RbNiInCl6 (P312) was studied in DFT (LDA), where its theoretical band gap E$_g$ equals 1.15 eV.